* bismuth oxyselenide (space group No. 139): HSE06 (on a learned potential's structures, which DFT didn't relax again where its forces were small, with any size correction from that potential's own relaxations, and in HSE06's lattice) HSE06 migration energy for vacancy-mediated O diffusion along the most favorable pathway 0.41 eV
* bismuth copper iron oxide (Bi2CuFeO6) (space group No. 146): a search for hops corrected in HSE06 (with a learned potential, which alone relaxed some or all structures) HSE06 migration energy for vacancy-mediated O diffusion along the most favorable pathway 0.68 eV